Computed values

Crystal; Method; B0 [GPa]
cubic antiperovskite Ti3TlN; DFT-PBEsol; 170